DFT results

We ran r2SCAN+rVV10 on monoclinic Cd2Sb2O4IBr in Pm, no. 6 and found that its total magnetic moment is 0.00 μB/formula unit.
We ran r2SCAN+rVV10 on Na3Ag3Sb2 in R-3m and found that its total magnetic moment is 0.00 μB/formula unit.
When tetragonal magnesium bismuthate (Bi2MgO6) in P4_2/mnm, no. 136 is calculated with r2SCAN+rVV10, the total magnetic moment is 0.00 μB/formula unit.
When tetragonal thallium indium disulfide (TlInS2) in I4/mcm, no. 140 is calculated with HSEsol, the total magnetic moment is 0.00 μB/formula unit.
We ran r²SCAN on trirutile cobalt antimonate (remark: in its own antiferromagnetic order) and found that its total magnetic moment is 0.00 μB/formula unit.
We ran r2SCAN+rVV10 on orthorhombic SrCuThPS2 in Cmcm, no. 63 and found that its total magnetic moment is 0.00 μB/formula unit.
We ran optB88-vdW on tetragonal Sr2ZrRuO6 in I4/m, no. 87 (remark: another spin order may be lower) and found that its total magnetic moment is 2.0 μB/formula unit.
We ran r²SCAN on tetragonal KCa4Ta3S12 in I-42d, no. 122 and found that its total magnetic moment is 0.00 μB/formula unit.